{"formula": "trigonal PbYIO6", "sg": "P-31c", "xc": "r2SCAN", "electron band mass [m_0]": 0.73}
{"formula": "monoclinic Rb3Ca2UTe6", "sg": "C2/m", "xc": "r2SCAN+rVV10", "electron band mass [m_0]": 4.30}
{"formula": "SrZnO2", "sg": "R-3m", "case": "+2% biaxial strain in the (10-10) plane, other dimensions held", "xc": "r2SCAN", "electron band mass [m_0]": 0.52}
{"formula": "rhombohedral CrNb3(PO4)6", "sg": "R3", "xc": "r2SCAN+U", "electron band mass [m_0]": 7.20}
{"formula": "monoclinic C14H14Cl2N2O4Pt", "sg": "C2/c", "case": "at 1.5 GPa", "xc": "HSE06+D3", "electron band mass [m_0]": 2.88}
{"formula": "C10H6Br4Cl2HgN2", "sg": "P-4b2", "xc": "r2SCAN+rVV10", "electron band mass [m_0]": 2.20}
{"formula": "monoclinic YTaN2O", "sg": "C2/m", "xc": "HLE17", "remark": "doubtful", "electron band mass [m_0]": 0.49}
{"formula": "triclinic ordered VI0.5Br2.5", "sg": "P1", "xc": "r2SCAN+U+rVV10", "electron band mass [m_0]": 44.00}
{"formula": "monoclinic ZnFeGe2O6", "sg": "P2_1/c", "xc": "r2SCAN+U", "electron band mass [m_0]": 0.34}
{"formula": "orthorhombic SnPbSi2O8", "sg": "Cmm2", "xc": "HSE06", "electron band mass [m_0]": 0.29}
{"formula": "orthorhombic MgMnHfSe4", "sg": "Imma", "xc": "r2SCAN", "electron band mass [m_0]": 0.52}
{"formula": "tetragonal EuCu2SiS4", "sg": "I-42m", "xc": "r2SCAN", "electron band mass [m_0]": 0.52}